Within PET-OMAD-S (machine-learned potential), α-ZrSi [Pnma] is found to have a cell volume of 138.3 Å³ and a number of atoms in the cell of 8.

Within PBE, orthorhombic Pb2TeS [Imma] is found to have a cell volume of 504.6 Å³, a number of atoms in the cell of 16 and a volume per atom of 31.54 Å³.

Zn2HfO4 [R-3m] was studied in r2SCAN, where its cell volume (hexagonal axes) equals 242.1 Å³ and its number of atoms in the cell equals 21.

Within r2SCAN+rVV10, hexagonal NaPd2S3 [P63mc] is found to have a cell volume (Z = 4) of 475.0 Å³.

tetragonal CsHI2 [I4/mcm] was studied in PBEsol, where its cell volume equals 649.1 Å³, its number of atoms in the cell equals 16 and its volume per atom equals 40.57 Å³.

Within r2SCAN+rVV10, bütschliite K2Ca(CO3)2 is found to have a cell volume (hexagonal axes) of 441.9 Å³ and a number of formula units Z of 3.

Within HISS, tetragonal Co4NiPtGa6 [I4/mmm] is found to have a cell volume of 286.0 Å³, a number of atoms in the cell of 24 and a volume per atom of 11.92 Å³.

Within HSE06, tetragonal Ti2Rh [I4/mmm] is found to have a cell volume (6 atoms) of 90.34 Å³ and a volume per atom of 15.06 Å³.

Within rev-vdW-DF2, monoclinic lead selenite [P21/m] is found to have a cell volume of 159.5 Å³ and a number of formula units Z of 2.

orthorhombic BaPa2Re2N8 [Pmma] was studied in r2SCAN+rVV10, where its cell volume (Z = 2) equals 398.3 Å³ and its volume per atom equals 15.32 Å³.

orthorhombic Ba3Mn7O10 [Pmmm] was studied in r2SCAN+U, where its cell volume equals 276.6 Å³ and its number of atoms in the cell equals 20.

Within PBEsol, hexagonal Ta2Mo3C2N3 [P-6m2] is found to have a cell volume of 103.6 Å³ and a number of atoms in the cell of 10.